Calculated properties

formula & space group & functional & result \\
\hline
monoclinic Ba2SiO2S2 & P21/m, #11 & r²SCAN & n(Ba 5p) per atom summed over filled states 5.9; occupied Ba 5p band centre relative to the VBM -11.54 eV; n(Si 3p) per atom summed over filled states 1.3; occupied Si 3p band centre relative to the VBM -4.32 eV; n(O 2p) per atom summed over filled states 5.2; occupied O 2p band centre relative to the VBM -2.69 eV \\
tetragonal YIr4Zn8 & I4/mmm, #139 & r²SCAN & n(Y 4d) per atom summed over filled states 2.4; occupied Y 4d band centre relative to EF -3.10 eV; n(Ir 5d) per atom summed over filled states 8.5; occupied Ir 5d band centre relative to EF -2.78 eV; n(Zn 3d) per atom summed over filled states 10; occupied Zn 3d band centre relative to EF -7.49 eV \\
cubic Au2PdIn & F-43m, #216 & r²SCAN & n(In 5p) per atom summed over filled states 2.3; occupied In 5p band centre relative to EF -3.92 eV \\
tetragonal ordered Zr0.5Ti0.5In & P4/mmm, #123 & r²SCAN & n(Zr 4d) per atom summed over filled states 3.3; occupied Zr 4d band centre relative to EF -1.84 eV; n(Ti 3d) per atom summed over filled states 2.8; occupied Ti 3d band centre relative to EF -1.46 eV; n(In 5s) per atom summed over filled states 1.1; occupied In 5s band centre relative to EF -6.35 eV \\
monoclinic La4Ni2Pd5 & P2/m, #10 & r²SCAN & n(Pd 4d) per atom summed over filled states 9.3; occupied Pd 4d band centre relative to EF -3.13 eV \\
orthorhombic hydrogen sulfide & Pbcm, #57 & r²SCAN+rVV10 & n(H 1s) per atom summed over filled states 0.6; occupied H 1s band centre relative to the VBM -4.83 eV; n(S 3p) per atom summed over filled states 4.5; occupied S 3p band centre relative to the VBM -2.39 eV \\
hexagonal CrNi7 & P-6m2, #187 & r²SCAN & n(Cr 3d) per atom summed over filled states 5.2; occupied Cr 3d band centre relative to EF -2.00 eV; n(Ni 3d) per atom summed over filled states 8.8; occupied Ni 3d band centre relative to EF -2.33 eV \\
CsAg2SbSe4 & I222 & r²SCAN+rVV10 & n(Cs 5p) per atom summed over filled states 6.0; occupied Cs 5p band centre relative to the VBM -8.08 eV; n(Ag 4d) per atom summed over filled states 9.8; occupied Ag 4d band centre relative to the VBM -3.76 eV; n(Sb 5s) per atom summed over filled states 1.4; occupied Sb 5s band centre relative to the VBM -10.99 eV \\
monoclinic C14H10O6U & C2/m, #12 & r²SCAN+rVV10 & n(U 6d) per atom summed over filled states 1.7; occupied U 6d band centre relative to the VBM -4.09 eV; n(U 5f) per atom summed over filled states 2.7; occupied U 5f band centre relative to the VBM -2.22 eV; n(H 1s) per atom summed over filled states 0.7; occupied H 1s band centre relative to the VBM -5.17 eV \\
tetragonal Li2BeGeO4 & I-4, #82 & r²SCAN & n(Ge 4s) per atom summed over filled states 0.6; occupied Ge 4s band centre relative to the VBM -6.33 eV; n(Ge 4p) per atom summed over filled states 1.0; occupied Ge 4p band centre relative to the VBM -3.44 eV; n(O 2p) per atom summed over filled states 5.1; occupied O 2p band centre relative to the VBM -1.75 eV \\
tetragonal germanium monosulfide & P42/mnm, #136 & r²SCAN & n(Ge 4s) per atom summed over filled states 1.9; occupied Ge 4s band centre relative to the VBM -7.51 eV; n(Ge 4p) per atom summed over filled states 1.8; n(S 3p) per atom summed over filled states 4.5; occupied S 3p band centre relative to the VBM -4.31 eV \\
orthorhombic FeBON & Pmc21, #26 & r²SCAN & n(Fe 3d) per atom summed over filled states 6.3; n(B 2p) per atom summed over filled states 1.2; n(O 2p) per atom summed over filled states 4.9 \\